Calculated properties

crystal; space group; theory; position of the strongest Raman peak above 50 cm⁻¹ [1/cm]; Raman scattering efficiency of the strongest peak above 50 cm⁻¹ [10⁻⁹ per cm and steradian]; total Raman dS/dΩ (non-LO modes with ω > 50 cm⁻¹) [10⁻⁹ per cm and steradian]; strongest-peak-to-total Raman area ratio A_peak/A_total [%]; highest Γ-point phonon frequency without LO–TO splitting [1/cm]
monoclinic InSbS4; P2/m, #10; r2SCAN+rVV10; 313; 17350.6; 29426.8; 59; 341